First-principles data

Crystal, Space group, Case, Theory, Remark, Result
CsKPdI₄, Pmmm, -, DFT-r2SCAN, doubtful, m_h* (harmonic average over directions) 0.907 m0
CaAg₂S₂, P3̄m1, P = 10 GPa, DFT (LDA), -, m_h* (harmonic average over directions) 0.362 m0; median optical excitation energy 4.884 eV
K₂LiP, Cmcm, -, WC, -, m_h* (harmonic average over directions) 2.432 m0
NaAgI6, P-1, +1.5% biaxial strain in the (001) plane, MS-PBEl, doubtful, m_h* (harmonic average over directions) 0.519 m0
LaTaN2O, Fmmm, -, DFT-r2SCAN, doubtful, m_h* (harmonic average over directions) 0.318 m0
Cd3ZnS3Te, Cm, -, DFT (LDA), doubtful: the gap is so narrow that the bands may be inverted, m_h* (harmonic average over directions) 0.172 m0
ordered K₀.₅Li₁.₅S, R3̄m, -, r2SCAN-L, -, m_h* (harmonic average over directions) 1.325 m0
CuAuAl2S4, I-4, at 2 GPa, MVS, -, m_h* (harmonic average over directions) 1.198 m0
CdBr₂, P6₃mc, -, r2SCAN+D4, doubtful, m_h* (harmonic average over directions) 1.158 m0
BeHgSi₂As₄, I4̄, -, EV93, -, m_h* (harmonic average over directions) 0.201 m0
BeAg₂GeS₄, I4̄, -, DFT-PBEsol, -, m_h* (harmonic average over directions) 0.503 m0; median optical excitation energy 5.097 eV
Na₂ZnSnSe₄, Fmm2, -, DFT-r2SCAN, -, m_h* (harmonic average over directions) 0.738 m0; relative energy taking the I4̄2m atomic ordering with 100% unlike-species pairs as zero 23.21 meV/atom
C6H4BrNO2, P-1, at 1.5 GPa, r2SCAN+D3(BJ), -, m_h* (harmonic average over directions) 2.548 m0
Bi₂Sb₂S₂Te₃Se, Cm, -, r2SCAN+D3(BJ), -, m_h* (harmonic average over directions) 0.129 m0; frequency of the highest optical mode at Γ in the computed cell 237.4 cm^-1; ΔE_mix vs. C2/m BiSbSTe₂ and C2/m BiSbSSe₂ 12.76 meV/atom
Ca2AuO2I, R-3m, -, LAK, -, m_h* (harmonic average over directions) 0.606 m0
Cu2MnHfS4, I-42m, -, DFT-PBEsol, -, m_h* (harmonic average over directions) 1.099 m0; maximum local spin moment 3.940 μB
Ca2HgZnTe4, R3m, -, DFT (LDA), -, m_h* (harmonic average over directions) 0.174 m0
Cd₄SSeTe₂, Amm2, -, DFT (LDA), -, m_h* (harmonic average over directions) 0.118 m0; frequency of the highest optical mode at Γ in the computed cell 257.1 cm^-1
ZrMoWO₈, Cm, uniaxially strained by -0.75% along [010], DFT-HSE06, doubtful, m_h* (harmonic average over directions) 1.898 m0
RbRhSe₂, R3̄m, -, revTPSS, -, m_h* (harmonic average over directions) 1.118 m0
InAlGaP₃, Cc, -, optB88-vdW, -, m_h* (harmonic average over directions) 0.228 m0
Ga3BP4, I-42m, at 6 GPa, MVS, -, m_h* (harmonic average over directions) 0.278 m0
TiSHCl, R3m, -, optB86b-vdW, -, m_h* (harmonic average over directions) 1.160 m0
Al₂PNbO₈, Cmmm, -, DFT (LDA), -, m_h* (harmonic average over directions) 1.795 m0